Calculated properties

Compound & Symmetry & System & Theory & Result \\
\hline
Au-Ag compound AuAg$_4$ & No. 87 & - & mBEEF & formation energy 0.0 eV per atom \\
AgZnPO$_4$ & No. 14 & at 300 K & r2SCAN & median speed (heat carriers) 1.7 km/s \\